Calculated properties

1. AlTiNbC [P3m1, No. 156]: DFT-PBEsol cell volume (Z = 4) 222.9 Å³
2. In5N2P2As [Imm2, No. 44]: DFT-r2SCAN cell volume (20 atoms) 430.8 Å³
3. BaSb2 [P21/m, No. 11]: r2SCAN+rVV10 cell volume (18 atoms) 635.0 Å³, volume per atom 35.28 Å³
4. PtRuW2 [Pmmm, No. 47]: optB88-vdW cell volume (4 atoms) 61.31 Å³, volume per atom 15.33 Å³
5. GaBAl2As2Sb2 [Cm, No. 8]: DFT-r2SCAN cell volume 370.3 Å³, number of atoms in the cell 16
6. Mg3Ge2 [P43212, No. 96]: DFT-PBEsol cell volume (Z = 4) 392.1 Å³, volume per atom 19.61 Å³
7. PtBa2Cs2Po2 [R-3m, No. 166]: DFT-r2SCAN cell volume (hexagonal axes) 971.7 Å³, number of formula units Z 3
8. Tc3La2O9 [C2/c, No. 15]: DFT-HSE06 cell volume (Z = 4) 723.0 Å³